Simulation summary

[r²SCAN+U] Fe(TeO₃)F (space group P2₁/c): ⟨q_Bader⟩(Fe) = 2.02 e, ⟨q_Bader⟩(Te) = 2.46 e, ⟨q_Bader⟩(O) = -1.23 e, ⟨q_Bader⟩(F) = -0.78 e
[DFT-r2SCAN] copper(I) hexafluoroarsenate (space group C2/m): ⟨q_Bader⟩(Cu) = 1.05 e, ⟨q_Bader⟩(As) = 3.10 e, ⟨q_Bader⟩(F) = -0.69 e
[r²SCAN+rVV10] CaHf3TiSe8 (space group R-3m): ⟨q_Bader⟩(Ca) = 1.49 e, ⟨q_Bader⟩(Hf) = 2.05 e, ⟨q_Bader⟩(Ti) = 1.54 e, ⟨q_Bader⟩(Se) = -1.15 e
[DFT-r2SCAN] La2RhPd (space group Amm2): ⟨q_Bader⟩(La) = 1.33 e, ⟨q_Bader⟩(Rh) = -1.38 e, ⟨q_Bader⟩(Pd) = -1.29 e
[r²SCAN+rVV10] lanthanum selenide (La₆Se₅) (space group C2/m): ⟨q_Bader⟩(La) = 1.31 e, ⟨q_Bader⟩(Se) = -1.57 e
[DFT-r2SCAN] SrAgAuSn2 (space group I-4m2): ⟨q_Bader⟩(Sr) = 1.44 e, ⟨q_Bader⟩(Ag) = -0.35 e, ⟨q_Bader⟩(Au) = -0.90 e, ⟨q_Bader⟩(Sn) = -0.09 e
[r²SCAN+rVV10] thallium yttrium gallium iodide (TlYGa₂I₆) (space group R3): ⟨q_Bader⟩(Tl) = 0.62 e, ⟨q_Bader⟩(Y) = 1.96 e, ⟨q_Bader⟩(Ga) = 0.56 e, ⟨q_Bader⟩(I) = -0.62 e
[DFT-r2SCAN] intermetallic Pd₅Cu₄Ga (space group P4/mmm): ⟨q_Bader⟩(Pd) = -0.33 e, ⟨q_Bader⟩(Cu) = 0.24 e, ⟨q_Bader⟩(Ga) = 0.69 e